Calculated properties

Formula	Space group	Method	Phonon energy ħω below which 50% of the resistivity ρ(77 K) arises [meV]
magnesium platinum silicide (Mg₂PtSi)	P6₃/mmc, no. 194	PBEsol + spin-orbit coupling	12
strontium copper phosphide (Sr₂Cu₆P₅)	I4/mmm, no. 139	r2SCAN	8.1